First-principles data

## CsLiMgS2 (No. 119)
MACE-MPA-0+D3(BJ) (machine-learned potential) results
min. optical phonon freq. at Γ (imag. as negative): 62.76 cm⁻¹